DFT results

Within AM05, TiSn (space group P63/mmc) is found to have a lowest optical phonon at the zone centre (negative if imaginary) of 115.4 cm⁻¹.
Within DFT (r2SCAN), Sc3CuO6 (space group P-1) is found to have a lowest optical phonon at the zone centre (negative if imaginary) of 154.9 cm⁻¹.
antiperovskite Ca3SnO (space group Pm-3m) (-4.5% uniaxial strain along [111], other dimensions held) was studied in DFT (r2SCAN), where its lowest optical phonon at the zone centre (negative if imaginary) equals 114.2 cm⁻¹.
ω-Fe (space group P6/mmm) was studied in hybrid DFT (HSE06), where its lowest optical phonon at the zone centre (negative if imaginary) equals -39.02 cm⁻¹.